Simulation summary

MgBiS2I (C2/m, monoclinic) by PBEsol -> volume of the conventional unit cell 498.9 Å³, number of formula units Z 4
In2Al2BAs5 (Cm, monoclinic) by PBEsol -> cell volume V 453.0 Å³, number of atoms in the cell 20
Y12Hf15N28 (R-3, rhombohedral) by r2SCAN -> unit cell volume (hexagonal axes, Z = 3) 2137 Å³
β-TeO2 (Pbca) by r2SCAN -> unit cell volume 382.1 Å³, number of atoms in the cell 24